Computed values

At the M06-SX level, Zr3Te2Se (space group R32) shows a conventional cell volume (hexagonal axes) of 406.5 Å³ and a number of atoms in the cell of 18.
According to r²SCAN, TlAs (space group R-3m) has a unit cell volume (hexagonal axes) of 321.4 Å³ and a number of formula units Z of 6.
According to PET-MAD-S 1.6 (machine-learned potential), Al3AgY3Ge2 (space group P-62m) has a unit cell volume of 183.6 Å³ and a number of formula units Z of 1.
At the r2SCAN+D3(BJ) level, PtSnHfTe6 (space group P3m1) shows a volume of the conventional unit cell (9 atoms) of 264.4 Å³.
At the HSE level, beta-cristobalite-type GeO2 (space group I-42d) shows a unit cell volume (12 atoms) of 198.5 Å³ and a volume per atom of 16.54 Å³.
At the r²SCAN level, NaCl-type NdN shows a unit cell volume of 133.6 Å³ and a number of atoms in the cell of 8.
According to GGA-PBEsol, NbBSi2 (space group R3m) has a cell volume V (hexagonal axes) of 163.6 Å³ and a number of atoms in the cell of 12.
According to HSE, Al3Co (space group Cmcm) has a volume of the unit cell of 214.9 Å³ and a number of atoms in the cell of 16.
According to MS0, SnAg2BeSe4 (space group I-42m) has a unit-cell volume of 389.6 Å³ and a number of atoms in the cell of 16.
According to r²SCAN, CuPdSr2 (space group R3m) has a unit-cell volume (hexagonal axes) of 387.8 Å³ and a number of atoms in the cell of 12.
At the DFT-LDA level, Pt2GeSi (space group Pmn21) shows a conventional cell volume of 122.9 Å³ and a number of atoms in the cell of 8.
According to SevenNet-0 (machine-learned potential), Ga3AlPAs3 (space group Pm) has a volume of the conventional unit cell of 183.4 Å³, a number of formula units Z of 1 and a volume per atom of 22.92 Å³.
According to PET-OMAD-S (machine-learned potential), YAl2InN4 (space group Pmmm) has a cell volume V of 90.07 Å³ and a number of atoms in the cell of 8.
At the r2SCANh+SOC level, BaCaBeSb2 (space group Cmc21) shows a unit cell volume of 601.2 Å³, a number of atoms in the cell of 20 and a volume per atom of 30.06 Å³.
According to TM, RhAgSe2 (space group R-3m) has a unit-cell volume (hexagonal axes, 12 atoms) of 227.3 Å³.
At the DFT-LDA level, AgSrAs (space group P4/nmm) shows a conventional cell volume (6 atoms) of 136.6 Å³.